DFT results

TlTaS3 [Pnma], temperature: 300; r2SCAN+rVV10; lattice thermal conductivity along c at 300 K by the Boltzmann equation in r2SCAN: 0.55 W/(m K)
TiSnO4 [P-421m], temperature: 300; r2SCAN; lattice thermal conductivity along c at 300 K by the Boltzmann equation in r2SCAN: 7.32 W/(m K)
Be2SiO4 [I-42d], temperature: 300; r2SCAN; lattice thermal conductivity along c at 300 K by the Boltzmann equation in r2SCAN: 84.28 W/(m K)
MgSnAsP [Cc], temperature: 300; r2SCAN+rVV10; lattice thermal conductivity along c at 300 K by the Boltzmann equation in r2SCAN: 13.68 W/(m K)
Mg2CdSb2 [P42/nmc], temperature: 300; r2SCAN+rVV10; lattice thermal conductivity along c at 300 K by the Boltzmann equation in r2SCAN: 1.14 W/(m K)
ZnBe3Te4 [P-43m], temperature: 300; r2SCAN+rVV10; lattice thermal conductivity along c at 300 K by the Boltzmann equation in r2SCAN: 26.07 W/(m K)
GePoO4 [I41/a], temperature: 300; r2SCAN; lattice thermal conductivity along c at 300 K by the Boltzmann equation in r2SCAN: 2.92 W/(m K)
RbBeP [P63/mmc], temperature: 300; r2SCAN+rVV10; lattice thermal conductivity along c at 300 K by the Boltzmann equation in r2SCAN: 5.19 W/(m K)
BeGeN2 [P-4m2], temperature: 300; r2SCAN; lattice thermal conductivity along c at 300 K by the Boltzmann equation in r2SCAN: 67.34 W/(m K)
MgHgSeS [P3m1], temperature: 300; r2SCAN; lattice thermal conductivity along c at 300 K by the Boltzmann equation in r2SCAN: 1.00 W/(m K)
Sc2SeS2 [Immm], temperature: 300, grain: 20; r2SCAN+rVV10; lattice thermal conductivity along c at 300 K by the Boltzmann equation in r2SCAN: 7.64 W/(m K)
LiNbO2 [P63/mmc], temperature: 300, grain: 20; r2SCAN; lattice thermal conductivity along c at 300 K by the Boltzmann equation in r2SCAN: 5.45 W/(m K)